2H-LiTaSe2 (P63/mmc) by r²SCAN => mass density 7.92 g/cc, decomposition energy ΔEd (compound minus competing phases) 42 meV/atom, cohesive energy 4.75 eV atom⁻¹